DFT results

Compound, Space group, System, Functional, Result
Ca3Ge0.476Sn0.524O, "Pm-3m, #221", random solid solution, r²SCAN, atomic volume 21.6 Å³ per atom
CoCaSi2O6, "C2/c, #15", "(110) surface plane, O termination above Co, O and Si", r2SCAN+U, local magnetic moment of the topmost Co atoms 2.51 Bohr magnetons
CrMoTa6, "I4/mmm, #139", -, r²SCAN, d_NN(Ta–Cr) 2.75 angstrom; d_NN(Ta–Mo) 2.75 angstrom; first-neighbor distance r(Ta–Ta) 2.85 angstrom
FeTl4F6, "P4/mnc, #128", -, r2SCAN+U, 2p-projected electron count per F site in the occupied bands 5.6; F 2p-band center vs. VBM (occupied states) -4.55 eV